First-principles data

PbSWO6 (No. 143) was studied in r²SCAN, where its Voigt–Reuss–Hill shear modulus equals 24.52 GPa, its VRH Young's modulus equals 62.73 GPa, its C11 equals 99.93 GPa, its C12 equals 41.92 GPa and its C13 equals 33.41 GPa.
Within MACE-MPA-0 (machine-learned potential), BaNi3Ga2 (No. 191) is found to have a Voigt–Reuss–Hill shear modulus of 34.09 GPa, a VRH Young's modulus of 88.46 GPa, a C11 of 106.3 GPa, a C12 of 45.22 GPa, a C13 of 55.98 GPa and a C33 of 136.0 GPa.